DFT results

* ordered CdSe0.125Te0.875 in Pmm2, orthorhombic: LAK m_h* (harmonic average over directions) 0.269 m₀
* BaAu2GeTe4 in I222: mTASK m_h* (harmonic average over directions) 0.553 m₀
* SrB2S4 in R-3, rhombohedral, (0001) in-plane biaxial strain of +1%: PBEsol m_h* (harmonic average over directions) 1.588 m₀, strain energy 1.089 meV atom⁻¹, average in-plane stress (tensile positive) 1.000 GPa
* Li5BrI4 in I4/mmm: r2SCAN (remark: doubtful) m_h* (harmonic average over directions) 0.999 m₀
* MgZn2F6 in P-31m, trigonal: r2SCAN+SOC m_h* (harmonic average over directions) 2.259 m₀
* TiSTe in I212121: PBEsol (remark: doubtful: the gap is so narrow that the bands may be inverted) m_h* (harmonic average over directions) 0.397 m₀
* LiIrS2 in P-3m1, trigonal: PBEsol m_h* (harmonic average over directions) 0.731 m₀, isotropic shear modulus μ (Hill approximation) 45.12 GPa, VRH Young's modulus 113.9 GPa, elastic tensor component C11 205.0 GPa, elastic tensor component C12 67.90 GPa
* NaAcPb2S4 in I-4m2, tetragonal: r2SCAN m_h* (harmonic average over directions) 0.333 m₀